DFT results

Al2LiBrCl6 [Cc, No. 9] by r2SCAN+rVV10 → theoretical density 2.05 g cm⁻³, energy relative to competing phases 46 meV per atom, atomisation energy per atom 3.64 eV atom⁻¹
B2AsS [P-3m1, No. 164] by r2SCAN+rVV10 → theoretical density 3.85 g cm⁻³, energy relative to competing phases 148 meV per atom, atomisation energy per atom 4.84 eV atom⁻¹
ZrRu2Sb [I4/mmm, No. 139] by r2SCAN meta-GGA → theoretical density 10.24 g cm⁻³, atomisation energy per atom 5.70 eV atom⁻¹, DOS(EF) 0.30 per eV per atom
Ir5CoMgU [P4/mmm, No. 123] by DFT (PBE) → theoretical density 17.44 g cm⁻³, energy relative to competing phases 54 meV per atom, atomisation energy per atom 6.56 eV atom⁻¹, DOS(EF) 0.97 per eV per atom
AlReSi [P4/mmm, No. 123] by DFT (PBE) → theoretical density 9.72 g cm⁻³, energy relative to competing phases 58 meV per atom, atomisation energy per atom 5.68 eV atom⁻¹, DOS(EF) 0.11 per eV per atom
Ag3KO2 [Ima2, No. 46] by r2SCAN meta-GGA → theoretical density 6.04 g cm⁻³, energy relative to competing phases 15 meV per atom, atomisation energy per atom 3.04 eV atom⁻¹
RbRhHg3 [P63/mmc] by r2SCAN+rVV10 → theoretical density 10.28 g cm⁻³, energy relative to competing phases 88 meV per atom, atomisation energy per atom 1.88 eV atom⁻¹, DOS(EF) 0.27 per eV per atom
FeSiO3 [P-1, No. 2] by r2SCAN+U → theoretical density 4.76 g cm⁻³; vs lab value: FeSiO3 (ferrosilite, orthorhombic, Pbca): density = 3.96 g/cm³
Gd2Re3Ru [P63/mmc] by r2SCAN meta-GGA → theoretical density 14.53 g cm⁻³, energy relative to competing phases -12 meV per atom, atomisation energy per atom 6.33 eV atom⁻¹, DOS(EF) 0.87 per eV per atom
Ga3Cu5O8 [R-3m, No. 166] by r2SCAN meta-GGA → theoretical density 6.24 g cm⁻³, energy relative to competing phases 23 meV per atom, atomisation energy per atom 4.44 eV atom⁻¹, DOS(EF) 0.14 per eV per atom
LiIrZn2 [Fm-3m] by r2SCAN meta-GGA → theoretical density 10.26 g cm⁻³, atomisation energy per atom 3.28 eV atom⁻¹, DOS(EF) 0.26 per eV per atom
LuO3H3 [P63, No. 173] by r2SCAN+rVV10 → theoretical density 5.73 g cm⁻³, energy relative to competing phases 30 meV per atom, atomisation energy per atom 4.96 eV atom⁻¹
Fe2O3 [P-1, No. 2] by r2SCAN+U → theoretical density 4.83 g cm⁻³, energy relative to competing phases 69 meV per atom; vs lab value: Fe2O3 (hematite, R-3c): density = 5.2 g/cm³ (298 K)
Mg2KAs2 [I4/mmm, No. 139] by r2SCAN meta-GGA → theoretical density 3.16 g cm⁻³, energy relative to competing phases 102 meV per atom, atomisation energy per atom 2.68 eV atom⁻¹, DOS(EF) 0.46 per eV per atom
RuFe2H6 [I4/mmm, No. 139] by r2SCAN meta-GGA → theoretical density 5.69 g cm⁻³, atomisation energy per atom 3.14 eV atom⁻¹
GaPdLu [Pnma, No. 62] by r2SCAN meta-GGA → theoretical density 10.44 g cm⁻³, energy relative to competing phases -51 meV per atom, atomisation energy per atom 4.67 eV atom⁻¹, DOS(EF) 0.50 per eV per atom
Mg2CoMnO4 [P2] by r2SCAN+U → theoretical density 4.79 g cm⁻³, energy relative to competing phases 19 meV per atom
LiMoO3 [R3c] by DFT (PBEsol) → theoretical density 4.90 g cm⁻³, DOS(EF) 0.28 per eV per atom
GdNa3O3 [Pmmm, No. 47] by r2SCAN meta-GGA → theoretical density 4.23 g cm⁻³, energy relative to competing phases 49 meV per atom, atomisation energy per atom 4.47 eV atom⁻¹
NiCeC2 [Amm2, No. 38] by r2SCAN meta-GGA → theoretical density 7.02 g cm⁻³, energy relative to competing phases -47 meV per atom, atomisation energy per atom 6.30 eV atom⁻¹, DOS(EF) 0.45 per eV per atom
ThO2 [P-62m, No. 189] by r2SCAN+rVV10 → theoretical density 10.92 g cm⁻³, atomisation energy per atom 8.13 eV atom⁻¹; vs lab value: ThO2 (cubic, Fm-3m): cohesive energy = 7.95 eV per atom (atomization enthalpy at 298 K, thermochemical cycle); ThO2 (face-centred cubic, Fm-3m): density = 10 g/cm³
ScB [R-3m, No. 166] by DFT (PBE) → theoretical density 3.36 g cm⁻³, atomisation energy per atom 5.80 eV atom⁻¹, DOS(EF) 0.69 per eV per atom
Pt2Pd6Se [Cmmm, No. 65] by DFT (PBE) → theoretical density 12.67 g cm⁻³, energy relative to competing phases 32 meV per atom, atomisation energy per atom 4.07 eV atom⁻¹, DOS(EF) 1.28 per eV per atom
CdRhLu4 [F-43m, No. 216] by r2SCAN meta-GGA → theoretical density 10.46 g cm⁻³, energy relative to competing phases -15 meV per atom, atomisation energy per atom 4.49 eV atom⁻¹, DOS(EF) 0.87 per eV per atom
MnNaSi2O6 pyroxene by r2SCAN meta-GGA → theoretical density 3.60 g cm⁻³, energy relative to competing phases -14 meV per atom, atomisation energy per atom 5.74 eV atom⁻¹; vs lab value: density = 3.51 g/cm³ (clinopyroxene)
PbBrCl3 [C2/m] by r2SCAN+rVV10 → theoretical density 4.55 g cm⁻³, energy relative to competing phases 33 meV per atom, atomisation energy per atom 2.60 eV atom⁻¹
KLaPdO3 [C2/m] by r2SCAN meta-GGA → theoretical density 5.74 g cm⁻³, energy relative to competing phases -15 meV per atom, atomisation energy per atom 5.08 eV atom⁻¹
Ir2Nb3Li21Te4 [P4/nmm, No. 129], spin polarization neglected by r2SCAN meta-GGA → theoretical density 3.55 g cm⁻³, atomisation energy per atom 3.05 eV atom⁻¹, DOS(EF) 0.342 per eV per atom
PdNaH [P4/mmm, No. 123] by r2SCAN meta-GGA → theoretical density 5.80 g cm⁻³, energy relative to competing phases 58 meV per atom, atomisation energy per atom 2.72 eV atom⁻¹, DOS(EF) 0.13 per eV per atom
AlScCl6 [R3, No. 146] by r2SCAN+rVV10 → theoretical density 2.49 g cm⁻³, energy relative to competing phases 11 meV per atom, atomisation energy per atom 4.13 eV atom⁻¹
BeAuHf [P-62m, No. 189] by r2SCAN meta-GGA → theoretical density 13.20 g cm⁻³, energy relative to competing phases 100 meV per atom, atomisation energy per atom 4.91 eV atom⁻¹, DOS(EF) 0.53 per eV per atom
CaLu2O4 [Cmcm] by r2SCAN meta-GGA → theoretical density 8.08 g cm⁻³, energy relative to competing phases 44 meV per atom, atomisation energy per atom 6.79 eV atom⁻¹; vs lab value: CaLu2O4 (CaFe2O4 type, Pnma): density = 8.09 g/cm³ (single crystal, X-ray diffraction)